Computed values

Compound; Symmetry; Functional; Result
Pt2TlSb3; Pm; r2SCAN; unit cell volume (Z = 1) 145.5 Å³
Y6AgAuZn4; I4/mmm; PBEsol; "unit cell volume 528.0 Å³; number of formula units Z 2; volume per atom 22.00 Å³"
wurtzite mercury(II) telluride; -; PBEsol; "unit cell volume (4 atoms) 138.5 Å³; volume per atom 34.62 Å³"
Cs2PtO4; I4/mmm; r2SCAN+rVV10; "unit cell volume (14 atoms) 341.9 Å³; volume per atom 24.42 Å³"